DFT results

DFT-PBEsol run on InAlO3 [R3m] finished: unit cell volume (hexagonal axes) = 163.9 Å³, number of formula units Z = 3
r2SCAN+rVV10 run on monoclinic C₁₄H₁₀F₂N₂ [No. 14] finished: unit cell volume (56 atoms) = 534.2 Å³
DFT (r2SCAN) run on tetragonal CrFeNi₂ [No. 119] finished: unit cell volume = 91.44 Å³, number of formula units Z = 2, volume per atom = 11.43 Å³
DFT (r2SCAN) run on NaLiCO3 [P-6] finished: unit cell volume = 581.0 Å³, number of atoms in the cell = 54